First-principles data

DyHS (P-6m2) was studied in self-consistent phonons (a learned potential corrected by PBEsol, on DFT's structure as the potential relaxed it when warm), where its onset temperature of dynamic stability by SCPH using a PBEsol-corrected machine-learning potential equals 0.0 K, its static-limit frequency of the softest cell-doubling zone-boundary mode at room temperature from SCPH with a PBEsol-corrected interatomic potential equals 94 cm⁻¹, its lowest static ω_opt(Γ) (SCPH, 300 K, PBEsol-corrected potential) equals 237 cm⁻¹, its static frequency of the lowest zone-center optical phonon, if polar, at room temperature (SCPH, PBEsol-corrected potential) equals 237 cm⁻¹, its static ω_min in the superlattice (300 K, SCPH, PBEsol-corrected MLIP) equals 46 cm⁻¹ and its lattice vibrational contribution to the entropy at room temperature within SCPH on a PBEsol-corrected potential equals 61.8 J/(mol K).
CsTmS2 (P6_3/mmc) was studied in self-consistent phonons (a learned potential corrected by PBEsol, on DFT's structure as the potential relaxed it when warm), where its onset temperature of dynamic stability by SCPH using a PBEsol-corrected machine-learning potential equals 0.0 K, its static-limit frequency of the softest cell-doubling zone-boundary mode at room temperature from SCPH with a PBEsol-corrected interatomic potential equals 21 cm⁻¹, its lowest static ω_opt(Γ) (SCPH, 300 K, PBEsol-corrected potential) equals 35 cm⁻¹, its static ω_min in the superlattice (300 K, SCPH, PBEsol-corrected MLIP) equals 21 cm⁻¹, its lattice vibrational contribution to the entropy at room temperature within SCPH on a PBEsol-corrected potential equals 150.4 J/(mol K) and its vibrational Helmholtz free energy F_vib at room temperature from SCPH calculations with a PBEsol-corrected interatomic potential equals -35.2 meV atom⁻¹.
Within self-consistent phonons (a learned potential corrected by PBEsol, on DFT's structure as the potential relaxed it when warm), SmN (Fm-3m) is found to have an onset temperature of dynamic stability by SCPH using a PBEsol-corrected machine-learning potential of 0.0 K, a static-limit frequency of the softest cell-doubling zone-boundary mode at room temperature from SCPH with a PBEsol-corrected interatomic potential of 99 cm⁻¹, a lowest static ω_opt(Γ) (SCPH, 300 K, PBEsol-corrected potential) of 134 cm⁻¹, a static ω_min in the superlattice (300 K, SCPH, PBEsol-corrected MLIP) of 62 cm⁻¹, a lattice vibrational contribution to the entropy at room temperature within SCPH on a PBEsol-corrected potential of 51.4 J/(mol K) and a vibrational Helmholtz free energy F_vib at room temperature from SCPH calculations with a PBEsol-corrected interatomic potential of 8.3 meV atom⁻¹.